Simulation summary

According to r2SCAN+U, Ba2Fe2SiO7 in #35 has a total spin moment of 0.00 μB/formula unit. At the r²SCAN level, SrLaTcH6 in #156 shows a total spin moment of 0.00 μB/formula unit. At the PBEsol level, Fe3S4 in Fd-3m (remark: doubtful) shows a total spin moment of 1.84 μB/formula unit. At the r²SCAN level, Mg4MnPd5 in #123 (remark: not the ground state) shows a total spin moment of 4.58 μB/formula unit.